Computed values

At the r²SCAN level, Cs2AuF6 [C2/m] shows a m*h (12° off [101]) of 50 m_0.
According to r²SCAN, α-MoB2 has a shear elastic modulus of 172 GPa and a tensile modulus of 437 GPa. Experiment gives MoB2 (phase not stated) a Young's modulus of 569 GPa.
According to r²SCAN, TlSc3(BO3)4 [R32] has a cell volume per atom of 10.8 Å3/atom.
According to r²SCAN with HSE06 band edges, Cl on O's site in MgO2 [Pa-3] has a number of unpaired electrons in the +1 charge state of 0.00, a number of unpaired electrons in the 0 charge state of 1 and a number of unpaired electrons in the -1 charge state of 0.00.
According to r²SCAN, CuGe2P3 [Cc] (at 300 K) has a lattice thermal conductivity along the a axis of 40 W m⁻¹ K⁻¹, a LTC along the b-axis of 36 W m⁻¹ K⁻¹ and a c-axis lattice thermal conductivity of 38 W m⁻¹ K⁻¹. In the lab, CuGe2P3 (phase not stated) shows a thermal conductivity of 3.76 W/(m K) (300 K).
At the PET-OMat-S (machine-learned potential) level, Au5Ti3 [P4/mmm, No. 123] shows a lowest Γ-point phonon frequency excluding acoustic modes (imaginary reported as negative) of 41.40 cm^-1.
According to HSE, TaTi5Sb2 [P-4m2, No. 115] has a computed band gap Eg of 0.00 eV.
According to r²SCAN, In3RhSc3Ge2 [P-62m, No. 189] has a NN In–Ge separation of 2.70 Å, a NN Rh–In separation of 2.71 Å and a NN Sc–Rh separation of 2.86 Å.
According to LDA, AuRu [P4/nmm, No. 129] has a density of states N(E) averaged over approximately EF ± 0.2 eV of 0.818 states/eV per atom and an average band velocity magnitude at EF of 4.119 10⁵ m/s.
According to r²SCAN shifted to the HSE06 gap, VAg5S4Cl2 [Amm2, No. 38] has a computed absorption threshold measured from the band-gap energy of 0.01 eV, a direct absorption edge (α = 10 μm⁻¹) of 1.65 eV, a direct optical absorption coefficient α at λ = 589 nm of 26 per μm and a maximum theoretical PV efficiency for a 0.5-micrometer-thick absorber (direct absorption only) of 32.6 %.
According to GGA-PBEsol, PtSe [R3m, No. 160] (+3% biaxial strain in (0001), no Poisson relaxation) (remark: without LO-TO splitting) has a highest optical phonon frequency at Γ of 207 cm^-1.
At the r²SCAN with spin–orbit coupling level, ZrOTe [P4/nmm, No. 129] (remark: The undoped crystal's own electrons and holes change the coefficient by 10 μV/K or more up to 10¹⁸ per cm³ at 600 K and up to 10¹⁹ at 900 K, and the second set's often at heavier doping and lower temperature too. Those values hang on the gap, and on giving electrons and holes the same relaxation time. r2SCAN usually makes a gap too narrow. HSE06 gives these bands a gap of 1.04 eV) shows a relaxation-time-normalized electrical conductivity of the undoped crystal parallel to the a axis at 600 K of 0.030 ×10¹⁸ per Ω m s, a relaxation-time-normalized electrical conductivity of the undoped crystal parallel to the a axis at 900 K of 0.47 ×10¹⁸ per Ω m s, an undoped electrical conductivity over relaxation time along the c axis at 600 K of 0.0092 ×10¹⁸ per Ω m s and an undoped electrical conductivity over relaxation time along the c axis at 900 K of 0.13 ×10¹⁸ per Ω m s.
At the HSE level, Be incorporated on the Ga sublattice neighboring C incorporated on the O sublattice (Be(Ga)–C(O)) in beta-Ga2O3 [C2/m, No. 12] (remark: Be_Ga–C_O(+5) has rearranged away from the named sites; Be_Ga–C_O(+5) may not be converged) shows a net spin moment at charge +5 of 0 Bohr magnetons.
At the r²SCAN level, MgTeO4 [P2_1/c, No. 14] (at T = 600 K) shows a cutoff frequency for 50% of the phonon heat transport in 100 nm grains of 115 cm^-1 and a cutoff frequency for 90% of the phonon heat transport in 100 nm grains of 296 cm^-1.
At the r²SCAN level, CuYS2 [P-42_1m, No. 113] shows a ΔHf of -1.56 eV/atom.
At the r²SCAN+rVV10 shifted to the HSE06 gap level, C22H24N6O12Zn2 [P-1, No. 2] shows a direct absorption edge (α = 1 μm⁻¹) of 4.96 eV, a computed absorption threshold measured from the band-gap energy of 0.00 eV, a direct absorption edge (α = 10 μm⁻¹) of 5.10 eV, a direct optical absorption coefficient α at λ = 589 nm of 0.00 per μm and a maximum theoretical PV efficiency for a 0.5-micrometer-thick absorber (direct absorption only) of 0.0 %.
At the r²SCAN+rVV10 with HSE06 band edges level, Fm-3m CaF2(110) on R-3m Bi2Te2S(0001), fit 2 shows a valence band offset ΔEv (positive if lower in the substrate) of -3.35 eV and a conduction band offset ΔEc (positive if lower in the substrate) of 5.91 eV.
According to optB88-vdW, Nb2SeS2 [P2_1/c, No. 14] has a ρ of 5.75 g/cc and a density of states at the Fermi level of 0.14 per eV per atom.
According to r²SCAN, Na3AgC2O6 [C2/m, No. 12] has an electron effective mass me* along the b direction of 0.49 m_0, a conduction-band effective mass at 3° from [10−1] of 0.76 m_0 and a conduction-band effective mass at 25° from [101] of 1.1 m_0.
According to r²SCAN+rVV10 shifted to the HSE06 gap, AlAgTe2 [Pmn2_1, No. 31] has a refractive index extrapolated to infinite wavelength of 2.93, an ion-clamped dielectric constant of 8.57, an index of refraction at 589 nm of 3.36, a long-wavelength birefringence of 0.054, a birefringence Δn at 589 nm of 0.429 and a direct absorption edge (α = 1 μm⁻¹) of 0.93 eV.
At the r²SCAN level, Ru2CaSiP [I4mm, No. 107] shows an unscreened free-carrier plasma energy ħω_p of 4.00 eV, a minimum unscreened plasma energy over polarizations of 3.91 eV, a lowest bulk plasmon energy of 20.13 eV, a solar absorptance αs (opaque) of 52 %, a luminous transmittance of a 10 nm thick film of 28 % and a hyperbolic spectral bandwidth Δ(ħω) of 0.00 eV.
According to r²SCAN+U and HSE06, Mg2MnF6 [P-31m] has an ion-clamped dielectric constant of 2.05, an ε_ionic of 4.05, a n of 1.43, a birefringence of 0.008, a sub-gap reflectivity R of 0.031 and an electronic dipole polarizability of 6.38 Å³ per formula unit.
At the PET-OMat-S (machine-learned potential) level, Ni5Co [P4/mmm, No. 123] (+0.5% biaxial strain parallel to (001)) shows a cell volume per atom of 10.8 Å3/atom.
According to r²SCAN, ZnSrO2 [R-3m, No. 166] (at T = 300 K) has a median phonon mean free path for heat conduction of 48 nm, a median heat-carrier speed of 2.6 km s⁻¹ and a median lifetime of the phonons responsible for heat conduction of 16 ps.
At the r²SCAN+rVV10 level, C2 Ni5Ge3(001) on Fm-3m Al(100) shows a work of interfacial separation of 3.19 J/m^2, a shortest film–substrate distance of 2.33 Å and a ΔΦ (film relative to the substrate) of 0.38 eV.
At the r²SCAN level, the (10-10) surface of VNbBaO6 [P3, No. 143] (terminated by a half layer of BaO2 over V, from the bulk band edges) shows a surface IP of 6.59 eV.
According to r²SCAN, Pb2B2SiO7 [P-42_1m, No. 113] has a computed band gap Eg of 3.33 eV.
At the r²SCAN level, Ag2RhLa5 [Pnma, No. 62] shows an electronic DOS at the Fermi energy of 1.06 per eV per atom.
At the r²SCAN+U+rVV10 level, MnHgCl4 [R-3m, No. 166] shows a valence band effective density of states Nv at room temperature of 2e+20 per cm³, a spacing between the uppermost valence band and the next one of like spin of 0.00 eV and an energy distance to the opposite-spin VBM of 0.42 eV.
At the r²SCAN+U+rVV10 level, CoTl2Br4 [P2_1/m, No. 11] shows an electron density-of-states effective mass of 5.4 m_0, an effective density of states in the conduction band at room temperature of 3.1e+20 per cm³, an energy offset of the next same-spin conduction band of 0.01 eV, an effective mass (holes) of 2.6 m_0, an effective hole mass for density of states calculations of 3.6 m_0 and a valence band effective density of states Nv at room temperature of 1.7e+20 per cm³.
According to r²SCAN+rVV10, HfGeTe [P4/nmm, No. 129] has a computed band gap Eg of 0.00 eV.
According to r²SCAN+rVV10, amorphous Ge50Te36S14 (remark: a learned potential made the glass) has a mass density of 5.135 g/cc, a tensile modulus of 31.4 GPa, a mean coordination number of 3.02, a mean bond distance of 2.612 Å and a formation energy of 0.00276 eV/atom.